r2SCAN+D4 predicts that gillespite (BaFeSi₄O₁₀) has a volume of the conventional unit cell of 911.4 Å³ and a number of atoms in the cell of 64.

r2SCAN gives BaZnAsF (P4/nmm) a cell volume of 171.2 Å³ and a number of formula units Z of 2.

r2SCAN+rVV10 gives aluminium monoselenide (AlSe) (R3m) a conventional cell volume (hexagonal axes) of 299.8 Å³ and a number of formula units Z of 6.

r2SCAN+rVV10 gives KYbAsS4 (P21/m) a unit cell volume of 350.4 Å³ and a number of formula units Z of 2.

PBE+D3(BJ) predicts that CaCdCl4 (P2/m) has a volume of the conventional unit cell (6 atoms) of 157.7 Å³.

LDA predicts that Ba₂C (R-3m) has a unit cell volume (hexagonal axes) of 284.3 Å³ and a number of atoms in the cell of 9.

HSE06 gives HfWSi2C4 (P3m1) a volume of the unit cell of 97.77 Å³ and a number of atoms in the cell of 8.

EAM (force field) gives Co3Pd (Imm2) a unit cell volume (Z = 2) of 97.47 Å³.

r2SCAN+rVV10 gives Y₄Nb₃O₁₂(AsO₄) (P2) a conventional cell volume (Z = 1) of 290.4 Å³ and a volume per atom of 12.10 Å³.

r2SCAN gives SrMnOS (P6₃mc) a unit cell volume (Z = 2) of 158.3 Å³.

MACE-MPA-0 (machine-learned potential) predicts that SrCaZr₂O₆ (P4/mmm) has a volume of the conventional unit cell of 145.9 Å³ and a number of formula units Z of 1.

PET-OMat-S (machine-learned potential) gives Sr₂NiO₂ClI (I4mm) (remark: doubtful: it relaxed to a cell whose proportions differ from the given one's by over 8%) a conventional cell volume (14 atoms) of 299.3 Å³.